DFT-LDA gives Nb5VN6 [P-6] a unit-cell volume of 128.4 Å³ and a number of atoms in the cell of 12.
PET-OMat-S (machine-learned potential) predicts that Hg3Be2S5 [R3m] has a unit-cell volume (hexagonal axes, Z = 3) of 645.1 Å³ and a volume per atom of 21.50 Å³.
DFT (PBEsol) predicts that BaTiV2O8 [P-3m1] has a unit-cell volume of 184.2 Å³ and a number of formula units Z of 1.
DFT (PBEsol) predicts that Pt3Cd7 [Im-3m] has a unit-cell volume (Z = 4) of 828.4 Å³ and a volume per atom of 20.71 Å³.
r2SCAN meta-GGA predicts that TiMo2 [Fd-3m] has a unit-cell volume of 402.8 Å³ and a number of atoms in the cell of 24.
r2SCAN meta-GGA gives TiVMn3Sn [P3m1] a unit-cell volume (Z = 1) of 91.86 Å³.
SevenNet-l3i5 (machine-learned potential) predicts that Cs2MgPbSe2S2 [C2] has a unit-cell volume of 555.2 Å³ and a number of atoms in the cell of 16.
PET-OMat-S (machine-learned potential) gives cubic Mg2Si a unit-cell volume of 258.1 Å³ and a number of atoms in the cell of 12.
r²SCAN+rVV10 predicts that LaPd2Ga3 [P6/mmm] has a unit-cell volume (6 atoms) of 108.6 Å³ and a volume per atom of 18.10 Å³.
HSE06 hybrid DFT predicts that RuCu8 [I4/mmm] has a unit-cell volume of 219.2 Å³ and a number of atoms in the cell of 18.
r2SCAN meta-GGA predicts that K2TlH3S3 [R3] has a unit-cell volume (hexagonal axes) of 624.2 Å³, a number of formula units Z of 3 and a volume per atom of 23.12 Å³.
r2SCAN meta-GGA predicts that HfGeSi2O8 [C222] has a unit-cell volume (24 atoms) of 247.8 Å³ and a volume per atom of 10.33 Å³.
rMS-RPBEl gives Zr3PdCu2Al3 [P-62m] a unit-cell volume of 153.1 Å³ and a number of atoms in the cell of 9.
DFT-LDA gives Zn3Al [P-6m2] a unit-cell volume (Z = 1) of 57.67 Å³.
DFT (PBEsol) predicts that W2Ge3 [I4/mmm] has a unit-cell volume (Z = 2) of 149.7 Å³.
r2SCAN meta-GGA predicts that CsKLiH3 [P2_1/m] has a unit-cell volume of 283.1 Å³ and a number of atoms in the cell of 12.
DFT (PBEsol) predicts that Sc5OsPd4 [P4/mmm] has a unit-cell volume (Z = 1) of 171.2 Å³ and a volume per atom of 17.12 Å³.
DFT (PBEsol) gives MgGeN2 [R3m] a unit-cell volume (hexagonal axes, Z = 3) of 143.6 Å³.
HSE06 hybrid DFT predicts that ZrPt3 [I4/mmm] has a unit-cell volume of 130.0 Å³ and a number of formula units Z of 2.
DFT (PBEsol) gives KPtO6I [P312] a unit-cell volume of 140.2 Å³ and a number of atoms in the cell of 9.
r²SCAN+D4 gives ScI3 [P6_3/mmc] a unit-cell volume (Z = 2) of 370.0 Å³.
PET-OMAD-S (machine-learned potential) gives Hf2TiC3 [P-3m1] a unit-cell volume of 68.87 Å³ and a number of atoms in the cell of 6.
GFN1-xTB (tight binding) gives SnGe7C4 [P3m1] a unit-cell volume of 197.8 Å³, a number of formula units Z of 1 and a volume per atom of 16.48 Å³.
r²SCAN+rVV10 gives Zr2Si2TeSe [P4mm] a unit-cell volume (6 atoms) of 122.9 Å³.
r2SCAN meta-GGA predicts that V5B6 [Cmmm] has a unit-cell volume of 189.9 Å³ and a number of formula units Z of 2.
DFT (PBE) gives BaPt2 [Fd-3m] a unit-cell volume of 525.2 Å³ and a number of atoms in the cell of 24.
DFT-LDA predicts that KSeO2Cl [P2_1/m] has a unit-cell volume of 201.8 Å³ and a number of formula units Z of 2.
r2SCAN meta-GGA gives BaPdPtGa3 [Cmcm] a unit-cell volume (Z = 4) of 551.8 Å³.
r2SCAN meta-GGA gives ScMn6Ge6 [Immm] a unit-cell volume (26 atoms) of 367.4 Å³ and a volume per atom of 14.13 Å³.
DFT (PBEsol) gives CaCl2 [Pbcn] a unit-cell volume of 324.4 Å³ and a number of atoms in the cell of 12.
r²SCAN+U predicts that K4Ni3Mn5O18 [P1] has a unit-cell volume of 393.0 Å³ and a number of atoms in the cell of 30.
HSE06 hybrid DFT gives MnAlTe [F-43m] (remark: not the ground state) a unit-cell volume (Z = 4) of 301.6 Å³.